According to r2SCAN+U, MnAl2(PO4)2(OH)2·8H2O (space group P-1, no. 2) has an energy above hull of 1 meV/atom and a density of 2.35 g/cm³.
At the r2SCAN+rVV10 level, beta-magnesium dichloride shows an energy above hull of 0.0 meV/atom, a cohesive energy of 3.71 eV/atom and a density of 2.39 g/cm³. Measurements on MgCl2 (R-3m) find a cohesive energy of 256.9 kcal/mol and a density of 2.325 g/cm³ (298 K).
At the r2SCAN+U level, sodium cerium titanium oxide (NaCeTiO4) (space group P4/nmm, no. 129) shows an energy above hull of 15 meV/atom and a density of 4.98 g/cm³.
According to r2SCAN+rVV10, Rb4Bi3SbSe8 (space group R-3m, no. 166) has an energy above hull of 12 meV/atom, a cohesive energy of 3.09 eV/atom, a density of 5.71 g/cm³ and a formation energy with spin-orbit coupling of -0.820 eV/atom.
At the DFT-r2SCAN level, calcium palladium fluoride (CaPd3F9) (space group Cc, no. 9) shows an energy above hull of 98 meV/atom, a cohesive energy of 3.70 eV/atom and a density of 4.73 g/cm³.
At the r2SCAN+rVV10 level, francium lithium cadmium telluride (FrLiCdTe2) (space group I-4m2, no. 119) shows an energy above hull of 0.0 meV/atom, a density of 5.82 g/cm³ and a formation energy with spin-orbit coupling of -1.040 eV/atom.
At the DFT-r2SCAN level, barium silver sulfide (BaAg2S2) (space group Pnma, no. 62) shows an energy above hull of 24 meV/atom, a cohesive energy of 3.79 eV/atom and a density of 5.90 g/cm³.
At the DFT-r2SCAN level, α-zinc pyrovanadate shows an energy above hull of 0.0 meV/atom, a cohesive energy of 5.17 eV/atom and a density of 3.95 g/cm³.
According to DFT-r2SCAN, Np2ClF5 (space group Immm, no. 71) has an energy above hull of 33 meV/atom, a cohesive energy of 5.70 eV/atom, a density of 7.48 g/cm³ and a formation energy with spin-orbit coupling of -3.835 eV/atom.
At the r2SCAN+U level, CoMn5(PO4)6 (space group P1, no. 1) shows an energy above hull of 58 meV/atom and a density of 3.50 g/cm³.
At the DFT-r2SCAN level, BiPaO4 (space group I41/amd) shows an energy above hull of 17 meV/atom, a cohesive energy of 6.17 eV/atom, a density of 10.21 g/cm³ and a formation energy with spin-orbit coupling of -2.750 eV/atom.
According to r2SCAN+rVV10, francium silver chloride (Fr2AgCl7) (space group I4/mmm, no. 139) has an energy above hull of 6 meV/atom, a density of 4.38 g/cm³ and a formation energy with spin-orbit coupling of -1.230 eV/atom.
At the r2SCAN+rVV10 level, rubidium mercury selenide (Rb2HgSe) (space group Fm-3m, no. 225) shows an energy above hull of 38 meV/atom, a cohesive energy of 2.19 eV/atom, a density of 5.51 g/cm³ and a formation energy with spin-orbit coupling of -0.900 eV/atom.
At the r2SCAN+rVV10 level, RbK2GeSe3 (space group C2/m, no. 12) shows an energy above hull of 6 meV/atom, a cohesive energy of 3.28 eV/atom and a density of 3.50 g/cm³.
According to r2SCAN+U, iron aluminum chromium oxide (FeAlCrO4) (space group C2/c, no. 15) has an energy above hull of 0.0 meV/atom and a density of 4.67 g/cm³.
According to r2SCAN+rVV10, CaCl2·2H2O (space group Pbcn, no. 60) has an energy above hull of 18 meV/atom, a cohesive energy of 3.87 eV/atom and a density of 1.93 g/cm³. In experiments on it, the density is 1.85 g/cm³ (298 K).
According to DFT-r2SCAN, radium strontium lead oxide (RaSrPb2O6) (space group Pmc21, no. 26) has an energy above hull of 20 meV/atom, a cohesive energy of 4.47 eV/atom, a density of 8.76 g/cm³ and a formation energy with spin-orbit coupling of -1.820 eV/atom.
At the r2SCAN+rVV10 level, VS2Br2 (space group P-1, no. 2) shows an energy above hull of 26 meV/atom, a cohesive energy of 3.63 eV/atom and a density of 3.92 g/cm³.
At the DFT-r2SCAN level, Cs2ReO2F4 (space group C2/m) shows an energy above hull of 67 meV/atom, a cohesive energy of 4.54 eV/atom, a density of 5.45 g/cm³ and a formation energy with spin-orbit coupling of -2.525 eV/atom.
According to r2SCAN+rVV10, SnSeCl (space group P-1) has an energy above hull of 93 meV/atom, a cohesive energy of 3.23 eV/atom, a density of 4.09 g/cm³ and a formation energy with spin-orbit coupling of -0.732 eV/atom.
According to r2SCAN+rVV10, Cd2ZnTe2Se (space group Cmc21, no. 36) has an energy above hull of 30 meV/atom, a cohesive energy of 2.60 eV/atom, a density of 5.74 g/cm³ and a formation energy with spin-orbit coupling of -0.585 eV/atom.
According to DFT-r2SCAN, strontium zirconium tungsten oxide (SrZrWO6) (space group P-31c, no. 163) has an energy above hull of 105 meV/atom, a cohesive energy of 6.68 eV/atom, a density of 5.79 g/cm³ and a formation energy with spin-orbit coupling of -3.063 eV/atom.
At the r2SCAN+rVV10 level, (S8)3(AsBr3) (space group R3m) shows an energy above hull of 1 meV/atom, a cohesive energy of 2.97 eV/atom and a density of 2.44 g/cm³.
According to DFT-r2SCAN, calcium neptunium technetium nitride (Ca2NpTcN5) (space group Cmc21, no. 36) has an energy above hull of 22 meV/atom, a cohesive energy of 5.32 eV/atom, a density of 6.56 g/cm³ and a formation energy with spin-orbit coupling of -1.040 eV/atom.
At the DFT-r2SCAN level, barium niobium fluoride (BaNbF7) (space group P21/m, no. 11) shows an energy above hull of 8 meV/atom, a cohesive energy of 5.37 eV/atom and a density of 4.61 g/cm³.
At the r2SCAN+rVV10 level, C14H11NO (space group P21, no. 4) shows an energy above hull of 241 meV/atom, a cohesive energy of 5.24 eV/atom and a density of 1.32 g/cm³.
At the r2SCAN+rVV10 level, Y2AtCl2 (space group C2/m, no. 12) shows an energy above hull of 4 meV/atom, a density of 5.23 g/cm³ and a formation energy with spin-orbit coupling of -1.812 eV/atom.
At the r2SCAN+rVV10 level, Na2O2·8H2O (space group C2/c, no. 15) shows an energy above hull of 16 meV/atom, a cohesive energy of 3.56 eV/atom and a density of 1.68 g/cm³.
At the DFT-r2SCAN level, K5HF4 (space group R-3m) shows an energy above hull of 3 meV/atom, a cohesive energy of 3.41 eV/atom and a density of 2.34 g/cm³.
At the DFT-r2SCAN level, CaZrSiO5 (space group C2/c, no. 15) shows an energy above hull of 21 meV/atom, a cohesive energy of 6.76 eV/atom and a density of 3.88 g/cm³.
According to DFT-r2SCAN, Mg2(PO4)(OH) (space group Pnma) has an energy above hull of 6 meV/atom, a cohesive energy of 5.19 eV/atom and a density of 2.85 g/cm³. In experiments on Mg2(PO4)(OH) (holtedahlite, P31m), the density is 2.94 g/cm³ (measured specific gravity, natural sample).
According to r2SCAN+U, CuAtO3(OH) (space group Pnma, no. 62) has an energy above hull of 0.0 meV/atom, a density of 6.76 g/cm³ and a formation energy with spin-orbit coupling of -0.627 eV/atom.